DFT results

According to HSE06, the (001) face of MgHg<sub>4</sub>Te<sub>5</sub> [I-4m2] (half a plane of Hg termination above Te and Mg, from the bulk band edges) has a CBM depth below vacuum of 4.87 eV.
At the HSE06 level, the (110) surface of Ca2ZnN2 [I4/mmm] (ending in Ca2ZnN2 over Ca2ZnN2, from the bulk band edges) shows a CBM depth below vacuum of 2.32 eV.
According to r2SCAN, the (001) face of ErZnAsO [P4/nmm] (half a plane of Zn termination above As, from the bulk band edges) (remark: 4f levels left out) has a CBM depth below vacuum of 3.26 eV.
At the HSE06 level, the (010) face of chromous chloride (CrCl<sub>2</sub>) [Pnnm] (Cl termination above Cr, from the bulk band edges) shows a CBM depth below vacuum of 3.50 eV.